r²SCAN+U gives NpEuO3 [Pnma, #62] a mean Bader basin volume (Eu) of 18.1 Å³, a mean Bader basin volume (Np) of 16.6 Å³ and a mean Bader basin volume (O) of 14.5 Å³. r²SCAN predicts that RuNi2ScC [P4/mmm, #123] has a bulk modulus of 216 GPa. r²SCAN predicts that Zn2Pt2LaBa [P-3m1, #164] has a nearest neighbours (Pt–Zn) of 2.58 Å, a nearest neighbours (La–Pt) of 3.14 Å and a nearest neighbours (Ba–Zn) of 3.46 Å. r²SCAN gives GaAlPdBa [R3m, #160] a density of states within about 0.2 eV of the Fermi level of 0.727 states/eV per atom, a mean Fermi velocity of 3.870 10⁵ m/s, a Drude plasma energy (mean over directions) of 4.168 eV, a Drude plasma energy (in the basal plane) of 4.655 eV, a resistivity times mean free path, ρλ (mean over directions) of 15.56 10⁻¹⁶ Ω m² and a resistivity times mean free path, ρλ (in the basal plane) of 14.59 10⁻¹⁶ Ω m². r²SCAN predicts that ScTi3Pd12 [Im-3m] has an energy of formation of -0.7 eV/atom. r²SCAN predicts that the (001) HgMgGe2P4 surface [I-4, #82] has a surface energy of 0.8 J/m2. r²SCAN predicts that Zn2Pt4Pd [R-3m, #166] has a field gradient Vzz (Pd) of -2.61 ×10²¹ V/m², a field gradient's asymmetry (Pd) of 0.00, a quadrupole coupling size (Pd) of 41.7 MHz, a highest NQR line (Pd) of 12.5 MHz, a field gradient Vzz (Zn) of -7.33 ×10²¹ V/m² and a field gradient's asymmetry (Zn) of 0.00. PET-MAD-S 1.6+D3(BJ) (machine-learned potential) predicts that the (10-10) surface of NaLi2LaP2 [P-3m1] (11.1 Å film) has a surface energy of 1.5 J/m2. r²SCAN with HSE06 band edges gives IrP2 [P21/c] a p type limit above valence band of -1.11 eV and a n type limit below conduction band of -1.27 eV. r²SCAN gives AuAgPd [C2/m, #12] an interband ε2 (3 eV) of 9.5 and an interband ε2 (5 eV) of 4.6. LDA predicts that TaO [P4/nmm, #129] (+2.4% uniaxial strain along [001], other dimensions held) has a density of states within about 0.2 eV of the Fermi level of 0.622 states/eV per atom, a mean Fermi velocity of 4.112 10⁵ m/s, an energy relative to the unstrained cell of 6.549 meV/atom and a uniaxial stress, positive in tension of 7.303 GPa. r²SCAN gives a random substitutional alloy of LaSc0.375Lu0.625O3 [Pnma, #62] an energy of formation of -3.8 eV/atom.